PBE predicts that stishovite (SiO2) (P42/mnm) has a volume of the unit cell of 48.83 Å³, a number of atoms in the cell of 6 and a volume per atom of 8.138 Å³. r²SCAN+U gives Sr2FeSbO6 (I4/m) a volume of the unit cell (Z = 2) of 249.4 Å³.